First-principles data

When niobium tungsten molybdenum selenide (Nb₂WMoSe₈) (Pmm2) is calculated with rev-vdW-DF2, the unit cell volume is 254.1 Å³, the number of formula units Z is 1 and the volume per atom is 21.17 Å³. We ran r2SCAN+rVV10 on HfSSe (P3m1) and found that its unit cell volume (Z = 1) is 71.16 Å³ and its volume per atom is 23.72 Å³. When beta-ZrSi (Cmcm) is calculated with r2SCAN+SOC, the unit cell volume (Z = 4) is 140.9 Å³. When GaAl₃N₃As (Pm) is calculated with r2SCAN+D4, the unit cell volume is 104.1 Å³, the number of atoms in the cell is 8 and the volume per atom is 13.01 Å³. We ran DFT (r2SCAN) on B2 NbRu and found that its unit cell volume (Z = 1) is 31.56 Å³. We ran hybrid DFT (HSE06) on cadmium zinc oxide (CdZnO₂) (P4̄m2) and found that its unit cell volume is 55.84 Å³ and its number of formula units Z is 1. We ran MACE-MPA-0 (machine-learned potential) on lithium niobium oxide (LiNbO₃) (P1̄) and found that its unit cell volume (Z = 2) is 129.2 Å³. We ran PET-OMat-S (machine-learned potential) on V2WCrN2 (P4mm) and found that its unit cell volume is 63.16 Å³ and its number of formula units Z is 1. We ran PBE+D3 on Ga₂TeSe (R3m) and found that its unit cell volume (hexagonal axes) is 338.2 Å³ and its number of formula units Z is 3. We ran r2SCAN+D3(BJ) on wurtzite InP (P6₃mc) and found that its unit cell volume is 101.6 Å³ and its number of formula units Z is 2. We ran DFT (PBEsol) on Al₅P₂As₂Sb (I4̄m2) and found that its unit cell volume (20 atoms) is 459.7 Å³ and its volume per atom is 22.98 Å³. When nickel cobalt selenide (NiCoSe₄) (P2₁/c) is calculated with DFT (r2SCAN), the unit cell volume (12 atoms) is 211.4 Å³. When sodium nickel sulfide (Na₂NiS₂) (Ibam) is calculated with HISS (remark: not the ground state; doubtful: it relaxed to a cell whose proportions differ from the given one's by over 8%), the unit cell volume is 425.4 Å³ and the number of formula units Z is 4. When MoPtNi intermetallic (Imm2) is calculated with DFT (PBE), the unit cell volume (6 atoms) is 83.88 Å³. When MnCoGe (P-62m) is calculated with DFT (r2SCAN), the unit cell volume (9 atoms) is 118.2 Å³. When hexagonal ZnS is calculated with PBE+D3(BJ), the unit cell volume (Z = 2) is 78.34 Å³ and the volume per atom is 19.58 Å³.